formula & space group & case & method & remark & calculated energy band gap [eV] \\
\hline
RhPd₂Ga₃ & P4/mmm & - & DFT-r2SCAN & - & 0.00 \\
Cu₂MnSiSe₄ & Pmn2₁ & - & DFT-HSE06 & - & 2.10 \\
Sr₂(CN₂)Cl₂ & C2/m & - & GW (G₀W₀@r2SCAN) & - & 6.58 \\
MgCoO₂ & P4/mmm & - & DFT-HSE06 & not the ground state; doubtful & 1.25 \\
LaGa₂AlS₆ & C2/c & - & DFT-HSE06 & - & 3.23 \\
T′-phase Nd₂CuO₄ & - & - & r2SCANh & 4f levels left out & 1.66 \\
InSeH & P1̄ & cell parameters taken from AuSeH & HSEsol & - & 0.00 \\
BaYAuSeS₂ & Cmcm & - & DFT-HSE06 & - & 2.30 \\
CrTiV₂O₆ & R3 & - & DFT-HSE06 & - & 1.41 \\
Mo5Al22 & Fdd2 & - & DFT-r2SCAN & - & 0.00 \\
CoNi₄Au₃ & Cmmm & - & HISS & doubtful: the cell isn't fully relaxed & 0.00 \\
NaSrInAs₂ & C2/m & - & DFT-HSE06 & - & 0.84 \\
CS₂ & R3̄c & - & HSE06+D3 & - & 4.20 \\
Ba₃YN₃ & C2/m & - & DFT-r2SCAN & - & 0.00 \\
LaPdCuGa & R3m & - & DFT-HSE06 & - & 0.00 \\
FrGeCl₃ & R3m & - & DFT-HSE06 & - & 2.62 \\